First-principles data

compound & space group & functional & result \\
\hline
Li3PS2Se2 & Fmm2 & PBE & conventional cell volume 698.2 Å³; number of atoms in the cell 32 \\
Cu2IrNa2O6 & C2/m & r²SCAN & unit cell volume (Z = 2) 250.4 Å³; volume per atom 11.38 Å³ \\
V2CGe & P63/mmc & PBEsol & unit-cell volume (Z = 2) 92.24 Å³ \\
MoW6 & R-3 & MACE-MPA-0 (machine-learned potential) & volume of the conventional unit cell (hexagonal axes) 335.3 Å³; number of atoms in the cell 21 \\
Cu2Se & F-43m & PBE & unit cell volume 196.9 Å³; number of atoms in the cell 12 \\
MgTa & Pm-3m & PBEsol & volume of the unit cell (Z = 1) 36.17 Å³ \\
CuPd2Pt & P4/mmm & r²SCAN & unit cell volume (4 atoms) 56.88 Å³; volume per atom 14.22 Å³ \\
AlCd6SnZr10 & P-31m & SevenNet-l3i5 (machine-learned potential) & cell volume 395.6 Å³; number of formula units Z 1 \\
AgC8N16Na15 & Cm & r²SCAN & cell volume 1024 Å³; number of atoms in the cell 80 \\
rhombohedral Ba2BiO6Ta & - & r2SCAN+rVV10 & unit cell volume (hexagonal axes, 30 atoms) 468.6 Å³ \\
Bi3Ni3S8 & R-3m & PET-OMat-S (machine-learned potential) & unit-cell volume (hexagonal axes, Z = 3) 888.3 Å³ \\
Au8Pt & I4/mmm & MACE-MPA-0 (machine-learned potential) & unit cell volume 319.5 Å³; number of atoms in the cell 18 \\
Mg3Zn3GeO8 & C2/m & rigid-ion Morse (force field) & volume of the unit cell (30 atoms) 297.7 Å³; volume per atom 9.923 Å³ \\
Ge2H3In3SnSr3 & R3 & SCAN+rVV10 & unit cell volume (hexagonal axes) 804.6 Å³; number of atoms in the cell 36 \\
GeLi4O6Sn & C2 & r²SCAN & unit cell volume (24 atoms) 220.6 Å³ \\
CdFe4O12V2 & R3m & r2SCAN+U & unit-cell volume (hexagonal axes, 57 atoms) 696.0 Å³; volume per atom 12.21 Å³ \\
KLaRu2S6 & P4/mmm & MACE-MPA-0 (machine-learned potential) & conventional cell volume 206.9 Å³; number of formula units Z 1 \\
B8Hf5Na2Sn2 & P-3m1 & r²SCAN & volume of the conventional unit cell (Z = 1) 238.3 Å³ \\
Fe5Mn2Ni & Amm2 & PBEsol & conventional cell volume (16 atoms) 172.0 Å³ \\
C6Nb3TaTi2 & C2/m & r²SCAN & cell volume 261.5 Å³; number of formula units Z 2 \\
HSnZr3 & Pm-3m & r²SCAN & cell volume V (Z = 1) 89.95 Å³; volume per atom 17.99 Å³ \\
hafnium(II) chloride & Fm-3m & LDA & unit-cell volume 224.5 Å³; number of atoms in the cell 12 \\
FLuS & P4/nmm & r2SCAN+D3(BJ)-ATM+SOC & unit cell volume 90.94 Å³; number of atoms in the cell 6 \\
CH5O3P & P21/c & r2SCAN+rVV10 & unit-cell volume (80 atoms) 739.2 Å³ \\
Se2TeY2 & Immm & LDA & volume of the conventional unit cell 297.6 Å³; number of formula units Z 2 \\
Zr2CN & P4/mmm & CHGNet 0.3.0 (machine-learned potential) & unit-cell volume 152.8 Å³; number of atoms in the cell 12 \\
CdInMg6 & P-6m2 & r²SCAN & conventional cell volume (8 atoms) 173.4 Å³ \\
GaAlPSb & R3m & PBEsol & unit cell volume (hexagonal axes) 291.3 Å³; number of formula units Z 3 \\
Ga3In2N5 & C2 & PET-MAD-S 1.6+D3(BJ) (machine-learned potential) & unit-cell volume 255.9 Å³; number of atoms in the cell 20 \\
FrSb & P212121 & r2SCAN+rVV10 & volume of the unit cell 774.4 Å³; number of atoms in the cell 16 \\
Hf2N3Ru & I4/mmm & PBEsol & cell volume 131.8 Å³; number of atoms in the cell 12 \\
Ca2CoDySb3 & Pnma & PBE & volume of the unit cell (Z = 4) 772.2 Å³; volume per atom 27.58 Å³ \\